Calculated properties

[DFT-LDA] trigonal Hf2SnS2Se4 in P3m1 (remark: doubtful: the gap is so narrow that the bands may be inverted): m_e* = 0.42 m_0
[HSE06+BSE] KLa2NbO6 in C2/m, +2% biaxial strain in the (001) plane (remark: doubtful): ground-state direct-exciton binding energy = 0.900 eV, excitation energy of the lowest-lying bright excitonic state = 4.504 eV, RI at 589 nm (incl. excitons) = 2.070
[r2SCAN with HSE06 band edges] La2SiO5 in P21/c, N on O's site, site 4e at 0.29 0.07 0.37: emission linewidth at 300 K for electron capture by the 0 charge state = 0.70 eV
[DFT (r2SCAN)] orthorhombic Fe5Si in Cmmm: relative change in magnetic moment per unit volumetric strain, (dM/M)/(dV/V) = 0.93, bulk modulus = 150 GPa